Task: estimate the r2SCAN meta-GGA result for Au₂GaBi₂ (C2/m).
Answer: electrons per atom (filled shells, Au 5d) 9.6, band centre from the Fermi level (filled shells, Au 5d) -4.95 eV, electrons per atom (filled shells, Ga 4s) 1.4, band centre from the Fermi level (filled shells, Ga 4s) -6.30 eV, electrons per atom (filled shells, Ga 4p) 2.1 and band centre from the Fermi level (filled shells, Ga 4p) -4.07 eV

Q: What does r2SCAN meta-GGA give for UNiRuPt (Pmmm)?
A: The electrons per atom (filled shells, Ru 4d) is 7.2, the band centre from the Fermi level (filled shells, Ru 4d) is -2.77 eV, the electrons per atom (filled shells, Pt 5d) is 8.7 and the band centre from the Fermi level (filled shells, Pt 5d) is -4.16 eV.

Task: estimate the r2SCAN+U result for La₃Al₂CrO₉ (P3̄m1).
Answer: electrons per atom (filled shells, La 5d) 1.1, band centre from the valence band top (filled shells, La 5d) -3.67 eV, electrons per atom (filled shells, La 4f) 0.2, band centre from the valence band top (filled shells, La 4f) -2.62 eV, electrons per atom (filled shells, Al 3p) 0.6 and band centre from the valence band top (filled shells, Al 3p) -4.96 eV

Q: What does r2SCAN meta-GGA give for RhGeSe (P2₁)?
A: The electrons per atom (filled shells, Se 4p) is 4.2 and the band centre from the valence band top (filled shells, Se 4p) is -4.01 eV.

Task: estimate the r2SCAN+rVV10 result for RbKB₂Br₈ (R3̄).
Answer: electrons per atom (filled shells, Rb 4p) 6.0, band centre from the valence band top (filled shells, Rb 4p) -9.11 eV, electrons per atom (filled shells, K 3p) 6.0, band centre from the valence band top (filled shells, K 3p) -12.21 eV, electrons per atom (filled shells, B 2p) 2.2 and electrons per atom (filled shells, Br 4p) 5.3

Q: What does r2SCAN+rVV10 give for C30H32Cl2Cu2N6O2S2 (C2/m)?
A: The electrons per atom (filled shells, C 2p) is 2.6, the band centre from the valence band top (filled shells, C 2p) is -6.50 eV, the electrons per atom (filled shells, O 2p) is 4.8, the band centre from the valence band top (filled shells, O 2p) is -4.20 eV, the electrons per atom (filled shells, S 3p) is 2.6 and the band centre from the valence band top (filled shells, S 3p) is -6.21 eV.

Q: What does r2SCAN+rVV10 give for CaLa₂Te₃ (Immm)?
A: The electrons per atom (filled shells, La 5d) is 2.2, the electrons per atom (filled shells, La 4f) is 0.2, the band centre from the Fermi level (filled shells, La 4f) is -2.25 eV, the electrons per atom (filled shells, Te 5s) is 1.7, the band centre from the Fermi level (filled shells, Te 5s) is -12.24 eV and the electrons per atom (filled shells, Te 5p) is 4.7.

Q: What does r2SCAN+rVV10 give for Ba6P3O (Cmc21)?
A: The electrons per atom (filled shells, Ba 5p) is 5.9, the band centre from the Fermi level (filled shells, Ba 5p) is -14.19 eV, the electrons per atom (filled shells, P 3p) is 4.8, the band centre from the Fermi level (filled shells, P 3p) is -2.03 eV, the electrons per atom (filled shells, O 2p) is 5.3 and the band centre from the Fermi level (filled shells, O 2p) is -3.89 eV.

Task: estimate the r2SCAN meta-GGA result for BaPtCuAl₅ (Imm2).
Answer: electrons per atom (filled shells, Al 3p) 2.3 and band centre from the Fermi level (filled shells, Al 3p) -3.44 eV

Q: What does r2SCAN meta-GGA give for Hf₆ZnSb₂ (P6̄2m)?
A: The electrons per atom (filled shells, Hf 5d) is 3.2, the band centre from the Fermi level (filled shells, Hf 5d) is -1.81 eV, the electrons per atom (filled shells, Zn 3d) is 9.9, the band centre from the Fermi level (filled shells, Zn 3d) is -7.40 eV, the electrons per atom (filled shells, Sb 5s) is 1.4 and the band centre from the Fermi level (filled shells, Sb 5s) is -10.58 eV.

Q: What does r2SCAN meta-GGA give for RbThReN4 (P21/m)?
A: The electrons per atom (filled shells, Rb 4p) is 6.0, the band centre from the valence band top (filled shells, Rb 4p) is -9.99 eV, the electrons per atom (filled shells, Th 6d) is 1.6, the band centre from the valence band top (filled shells, Th 6d) is -2.57 eV, the electrons per atom (filled shells, Th 5f) is 0.6 and the band centre from the valence band top (filled shells, Th 5f) is -1.28 eV.

Task: estimate the r2SCAN meta-GGA result for ZrNb2Mn9 (R-3m).
Answer: electrons per atom (filled shells, Zr 4d) 3.2, band centre from the Fermi level (filled shells, Zr 4d) -1.93 eV, electrons per atom (filled shells, Nb 4d) 4.4, band centre from the Fermi level (filled shells, Nb 4d) -1.95 eV, electrons per atom (filled shells, Mn 3d) 5.7 and band centre from the Fermi level (filled shells, Mn 3d) -2.95 eV